Calculations on the (010) surface of Nb3GaC (Cmcm) with DFT-r2SCAN yield a surface energy of 2.5 J/m².
Calculations on AlNi2Si3(01-16) surface (P-3m1) (NSP calculation) with DFT-r2SCAN yield a surface energy of 1.4 J/m².
With MS1, we obtain for GaZn3Cu(100) surface (Cmcm) (6.4 Å slab) (remark: doubtful: it includes the strain energy of another functional's geometry) a surface energy of 0.9 J/m².
Calculations on AlCu5Pd4(02-1) surface (P-1) with DFT-r2SCAN yield a surface energy of 1.6 J/m².
With DFT-r2SCAN, we obtain for the (510) surface of Ti3Al7 (C2/m) a surface energy of 1.5 J/m².
Calculations on Al2H3F3(01-15) surface (R32) with DFT-r2SCAN yield a surface energy of 0.8 J/m².
With DFT-r2SCAN, we obtain for Ge6SiC(010) surface (Cm) (5.6 Å slab) a surface energy of 0.9 J/m².
With DFT-r2SCAN, we obtain for MnCr2Mo3B4(010) surface (Amm2) (a half layer of Cr termination above Mo) a surface energy of 3.6 J/m².
With DFT-PBEsol, we obtain for CdHgCs2F6(100) surface (Fm-3m) a surface energy of 0.3 J/m².
Calculations on kagome SnCo(0001) surface with DFT-r2SCAN yield a surface energy of 1.1 J/m².
With r2SCAN+SOC, we obtain for the (11-20) surface of MgHg2Zn2Te5 (R3m) (8.9 Å film) (remark: doubtful: it includes the strain energy of another functional's geometry) a surface energy of 0.2 J/m².
Calculations on Sn4Cu2Ni(010) surface (C2/m) (4.1 Å slab) with DFT-PBEsol yield a surface energy of 0.9 J/m².
With DFT-r2SCAN, we obtain for the (116) surface of LaCo2Ge2 (I4/mmm) a surface energy of 1.3 J/m².
With DFT-r2SCAN, we obtain for NiHg2TeO6(0001) surface (R-3) (remark: may be polar) a surface energy of 1.2 J/m².
With r2SCAN+rVV10, we obtain for zinc germanium arsenide(112) surface (P-4m2) a surface energy of 0.8 J/m².
With DFT-r2SCAN, we obtain for Ti4CaSr3O12(100) surface (P4/mmm) a surface energy of 1.2 J/m².
Calculations on the (30-31) surface of Cu6AuGe (P-6m2) with DFT-r2SCAN yield a surface energy of 1.3 J/m².
With DFT-r2SCAN, we obtain for SnGe3O8(011) surface (Immm) a surface energy of 1.2 J/m².
Calculations on Pb3Mg2S3Se2(11-20) surface (R3m) (6.0 Å slab) with PET-OMAD-S (machine-learned potential) yield a surface energy of 0.6 J/m².
With DFT-r2SCAN, we obtain for Rh3PrB(111) surface (Pm-3m) (a half layer of B termination above PrRh3) a surface energy of 2.0 J/m².
With DFT-r2SCAN, we obtain for L21 InAu2Y(110) surface (InAu2Y termination above InAu2Y) a surface energy of 1.0 J/m².
Calculations on IrRb4O4(100) surface (I4/m) (8.2 Å slab) with DFT-HSE06 (remark: not the ground state) yield a surface energy of 0.4 J/m².
With DFT-PBEsol, we obtain for CuRhTi6(100) surface (I4/mmm) (8.5 Å slab) a surface energy of 2.1 J/m².
With r2SCAN+rVV10, we obtain for the (101) surface of MgHg2ZnSe4 (I-4) a surface energy of 0.5 J/m².